Compound	Symmetry	Case	Theory	Remark	Result
Fe3Cl8	C2/m	-	HSE06	-	calculated E_g 2.61 eV
BiScO3 (bismuth scandate)	#161	chlorine-for-oxygen substitution (Cl(O)), growth conditions most conducive to defect formation	r²SCAN with HSE06 band edges	further charges may be stable	E_f(q = +1, E_F = E_VBM) 0.23 eV; E_f(q = 0, E_F = E_VBM) 3.75 eV; E_f(q = -1, E_F = E_VBM) 7.13 eV
VRh6Pd	#123	-	r2SCAN	-	width of the energy range where the principal components of Re ε differ in sign 0.00 eV; mean interband ε″ (800–2500 nm) 92
CdPSe3 on ZrNI	-	-	r²SCAN+rVV10	-	interlayer binding energy per unit area 13.56 meV/Å²; interlayer distance 3.672 Å; interface dipole Δ 0.018 eV
LaSc3Te6	#11	-	r²SCAN+rVV10	-	lattice thermal conductivity along the a axis at 300 K from the Boltzmann transport equation with r2SCAN 1.22 W/(m K); component of the lattice thermal conductivity tensor along b at 300 K (DFT-r2SCAN, BTE) 2.69 W/(m K); c-axis lattice thermal conductivity at 300 K from the Boltzmann transport equation with r2SCAN 1.72 W/(m K); r2SCAN BTE mean free path Λ_50 at 50% thermal conductivity accumulation at 300 K 21.4 nm; isotopically pure average lattice thermal conductivity at 300 K (r2SCAN, BTE) 1.89 W/(m K); r2SCAN BTE 4ph share of heat-carrying phonon scattering at T = 300 K 5.4 %
C4H5N3O2	#14	-	r²SCAN+rVV10	-	m_e* (6° from [100]) 1.1 m₀; electron effective mass m_e* at 6° from the (001) normal 10 m₀; m_e* along b 18 m₀
BeHgZn3S5	#160	-	PBEsol	-	frequency of the lowest Γ-point optical mode (negative values denote imaginary frequencies) 26.64 cm^-1
YSc5Pt6	#65	-	r2SCAN	-	atomic volume 18.3 Å³ per atom